## ScDy3Tl4S8 in R-3m
r2SCAN+rVV10 results
effective hole mass parallel to the ab plane: 0.63 m0
m_h* along c: 0.19 m0